DFT results

Q: What does optPBE-vdW give for ilmenite-type magnesium metagermanate (R-3, #148)?
A: The cell volume (hexagonal axes) is 302.2 Å³, the number of atoms in the cell is 30 and the volume per atom is 10.07 Å³.

Q: What does DFT-HSE06 give for orthorhombic Ti2BC (Amm2, #38)?
A: The conventional cell volume (Z = 2) is 77.36 Å³.

Task: estimate the DFT-PBEsol result for monoclinic Ba3HfTi2P6 (C2/m, #12).
Answer: unit cell volume 536.6 Å³ and number of formula units Z 2

Q: What does rVV10 give for GaSb3Se3Te3 (Pm)?
A: The conventional cell volume is 299.6 Å³ and the number of atoms in the cell is 10.

Q: What does PET-OMAD-S (machine-learned potential) give for hexagonal SrRh6Sn3Bi (P-6m2, #187)?
A: The conventional cell volume is 203.6 Å³, the number of atoms in the cell is 11 and the volume per atom is 18.51 Å³.

Q: What does revPBE+D3 give for Magnéli phase V5O9?
A: The conventional cell volume (28 atoms) is 278.3 Å³.

Q: What does r2SCAN+rVV10 give for monoclinic In2Te2S (Cc, #9)?
A: The cell volume V (20 atoms) is 659.0 Å³.

Q: What does DFT-r2SCAN give for monoclinic NaAgZn2F6 (C2/c, #15)?
A: The conventional cell volume (Z = 4) is 526.4 Å³.

Task: estimate the DFT-r2SCAN result for tetragonal YUAsO (P4/nmm, #129).
Answer: unit-cell volume (Z = 2) 162.3 Å³

Task: estimate the rVV10 result for triclinic C2H6N10S2 (P-1, #2).
Answer: unit-cell volume 212.5 Å³, number of formula units Z 1 and volume per atom 10.62 Å³

Task: estimate the DFT-r2SCAN result for tetragonal AgCu2Cl4 (I-4, #82).
Answer: volume of the conventional unit cell (Z = 2) 327.3 Å³

Task: estimate the r2SCAN+rVV10 result for tetragonal Au8Al (I4/mmm, #139).
Answer: cell volume 304.7 Å³, number of atoms in the cell 18 and volume per atom 16.93 Å³

Q: What does DFT-r2SCAN give for monoclinic Cs3KAu2P2 (Pm, #6)?
A: The cell volume (8 atoms) is 269.9 Å³ and the volume per atom is 33.74 Å³.

Task: estimate the optB86b-vdW result for tetragonal HfZr2 (I4/mmm, #139).
Answer: volume of the conventional unit cell (6 atoms) 134.2 Å³

Q: What does DFT-r2SCAN give for cubic Mg4Zr4Pd3AuIn4 (P-43m, #215)?
A: The volume of the conventional unit cell (Z = 1) is 312.7 Å³.

Q: What does PET-MAD-S 1.6 (machine-learned potential) give for orthorhombic HfAuIn (Cmcm, #63)?
A: The unit-cell volume (12 atoms) is 257.8 Å³.